Crystal; Space group; Theory; Remark; Net magnetic moment [μB/formula unit]
Ce3PuO8; No. 65; r²SCAN; -; 4.00
MnFe3Pd5; No. 5; r²SCAN; the magnetic order is undecided; 5.96
VMoSSe3; No. 156; TASK; another spin order may be lower; 1.00
Th2W2O7; No. 227; r2SCAN+U; -; 0.00
CsRbCa2HfNb2O10; No. 4; r²SCAN; -; 0.00
MnCo; No. 221; rSCAN; -; 4.08
Cs3SbS3; No. 198; r2SCAN+rVV10; -; 0.00
GdScS3; No. 62; RPBE; in its own antiferromagnetic order; 0.00
NiRh4Ge2; R-3m; r²SCAN; -; 1.66
Zn24S23; Pm; LDA; -; 0.00
TiTaO4; No. 109; BLYP; other calculations of this phase find no net moment; 1.01
yttrium bromide; No. 194; r2SCAN+rVV10; -; 0.00
YUB8; No. 65; r²SCAN; -; 0.00
In2AlO4F; Pnma; r2SCAN+rVV10; -; 0.00
Sn2GeS3; No. 62; r2SCAN+rVV10; -; 0.00
SbAsSe3; No. 62; r²SCAN; -; 0.00
GdPd3; Pm-3m; r²SCAN; -; 0.00
CaPb7Ti12O32; No. 8; HSE06+D3; -; 0.00
LaSb3F12; No. 1; r2SCAN+D3; -; 0.00
BeSiO3; R-3c; r²SCAN; -; 0.00
ScCuSn; P63mc; PBE; -; 0.00
Fe3Rh3AsP2; No. 6; PBE; another spin order may be lower; 6.25
TiPtTe4; No. 10; PBEsol; -; 0.00
ZrPd2Cu; I4/mmm; r²SCAN; -; 0.00